Zr4GaB [P4/mcc]
functional: BLYP
remark: doubtful: it includes the strain energy of another functional's geometry
formation energy: -0.33 eV/atom

Cs2SiB4O9 [No. 5]
functional: DFT-r2SCAN
formation energy: -2.66 eV/atom